Calculated properties

At the HSE06 hybrid DFT level, K2 Pa1 Se6 Y2 (C2/m) shows a calculated least direct gap of 2.11 eV.